Simulation summary

r2SCAN meta-GGA gives glassy Fe60Co28Zr12 (at.%) (remark: a learned potential made the glass) a phonon heat capacity Cv(500 K) in the harmonic approximation of 0.398 J g⁻¹ K⁻¹ and a phonon heat capacity Cv(600 K) in the harmonic approximation of 0.401 J g⁻¹ K⁻¹.